Computed values

Tc2Br3F3 [P2/c]
functional: r²SCAN+rVV10
electron occupation of the 4d subshell per technetium atom: 5.2
DOS-weighted average of E − E_VBM over occupied Tc 4d states: -3.23 eV
electron occupation of the 4p subshell per bromine atom: 5.2
DOS-weighted average of E − E_VBM over occupied Br 4p states: -2.01 eV
electron occupation of the 2p subshell per fluorine atom: 5.5
DOS-weighted average of E − E_VBM over occupied F 2p states: -5.02 eV